Simulation summary

## ZnGaSnSb3 [Imm2]
r2SCAN results
magnetic moment: 0.00 μB per formula unit

## TiMnRh₂ [P4/mmm]
r2SCAN results
net moment: 4.86 μB/formula unit